Computed values

Rb2K3InPb8 (space group R-3m) by DFT-r2SCAN => effective hole mass parallel to the ab plane 0.11 m_0, effective hole mass along the crystallographic c axis 3.7 m_0
orthorhombic BaSc₂S₄ (space group Cmcm) by DFT-r2SCAN => average vibrational frequency of the barium atoms 95 cm^-1, average vibrational frequency of the scandium atoms 199 cm^-1, average vibrational frequency of the sulfur atoms 224 cm^-1
tetragonal Cs₂SnBr₂Cl₂ (space group I4/mmm) by r2SCAN+rVV10 shifted to the HSE06 gap => calculated E_onset − Eg 0.00 eV, E_onset (direct absorption, α = 10/μm) 2.94 eV, direct optical absorption coefficient α at λ = 589 nm 7.9 per μm, limiting efficiency of a 0.5-micrometre-thick solar cell based on the direct absorption spectrum 22.7 %
PbTaF7 (space group P21/m) by PBE0 => calculated Eg^dir 7.91 eV, density ρ 6.89 g/cc, E_hull (compound itself excluded from the hull) -65 meV per atom
amorphous Ge21Sn15Se64 by r2SCAN+rVV10 (remark: a learned potential made the glass; its conductivities tend to be high) => Cahill-Pohl minimum thermal conductivity at 300 K 0.28 W m⁻¹ K⁻¹, high-temperature amorphous limit of thermal conductivity (Cahill–Pohl) 0.28 W m⁻¹ K⁻¹, longitudinal acoustic velocity 2.37 km s⁻¹, shear sound velocity 1.28 km s⁻¹
triclinic C₁₀H₁₀ClFN₂OS (space group P1̄) by r2SCAN+rVV10 shifted to the HSE06 gap => E_onset (direct absorption, α = 1/μm) 3.71 eV, calculated E_onset − Eg 0.03 eV, E_onset (direct absorption, α = 10/μm) 3.88 eV, direct optical absorption coefficient α at λ = 589 nm 0.00 per μm, limiting efficiency of a 0.5-micrometre-thick solar cell based on the direct absorption spectrum 0.5 %
collinsite (Ca₂Mg(PO₄)₂·2H₂O), N atom occupying an O lattice site (N_O), Wyckoff 2i, x = 0.07, y = 0.95, z = 0.28, growth conditions giving the defect its lowest formation energy by r2SCAN with HSE06 band edges => formation energy with the Fermi level at midgap 3.14 eV
BeAl2SiN4 (space group I-42m) by DFT-r2SCAN => 298 K rms displacement ⟨u_c²⟩^(1/2) of nitrogen atoms 0.056 Å, root mean square atomic displacement (N, ⊥ c, 298 K) 0.057 Å